Calculated properties

r2SCAN gives CoVTa (Amm2) a net magnetic moment of 0.00 μB per formula unit. r2SCAN predicts that SnIrMg (P4/nmm) has a magnetic moment per formula unit of 0.00 μB. HSE06 gives InCuSi4As4 (P1) a net magnetic moment of 0.00 μB per formula unit. PBE gives FeCo6Ni (Pm) (remark: another spin order may be lower) a net magnetic moment per formula unit of 12.78 μB. r2SCANh predicts that Ag24BiO32P7 (I23) has a total magnetic moment of 0.00 μB per formula unit. r2SCAN+rVV10 predicts that Ir2Au2Te5 (R-3m) has a total magnetic moment of 0.00 μB per formula unit. r2SCAN predicts that YSi2N3 (Pba2) has a magnetic moment of 0.00 μB per formula unit. r2SCAN gives Ta4WCrZr2C8 (P-1) (remark: another spin order may be lower) a total magnetic moment of 2.17 μB/formula unit. HSE06+D3(BJ) predicts that VPt3S2Se6 (Pm) (remark: another spin order may be lower) has a total spin moment of 1.65 μB per formula unit. r2SCAN+rVV10 gives Ta3SbSe3 (P63/m) a net moment per formula unit of 0.00 μB. rVV10 predicts that Mn2PBr (P3m1) has a magnetic moment of 0.19 μB per formula unit. r2SCAN predicts that Pd15Ni2Sr7 (P-3m1) (remark: the magnetic order is undecided) has a total magnetic moment per formula unit of 0.00 μB. r2SCAN gives GaAl7N8 (Cm) a net moment of 0.00 μB per formula unit. r2SCAN predicts that Rb2BiBS4 (P21/m) has a net moment per formula unit of 0.00 μB. MN15 gives MnMg2CaSe4 (Fmmm) a total magnetic moment per formula unit of 0.00 μB. r2SCAN gives Sc3LiO3N (Pm-3m) a magnetic moment of 0.00 μB per formula unit. r2SCAN predicts that PdCa26S27 (I4/mmm) has a net magnetic moment per formula unit of 0.00 μB. OFR2 predicts that Rh3V2Mg (P4/mmm) (remark: other calculations of this phase find no net moment) has a net magnetic moment per formula unit of 1.63 μB. r2SCAN predicts that Tl2MgCl4 (I4/mmm) has a net magnetic moment of 0.00 μB/formula unit. r2SCAN+U predicts that Mo3FeLiRb2O12 (Pnma) has a total magnetic moment of 0.00 μB per formula unit. r2SCAN gives MoC (F-43m) a magnetic moment of 0.00 μB/formula unit. r2SCAN+rVV10 gives PtRb2Cl6 (Fm-3m) a magnetic moment of 0.00 μB per formula unit. r2SCAN predicts that chalcopyrite AlCuSe2 has a net magnetic moment of 0.00 μB/formula unit. r2SCAN+rVV10 gives Rh2Pt5Pd2Te8 (Cm) a total spin moment of 0.00 μB/formula unit.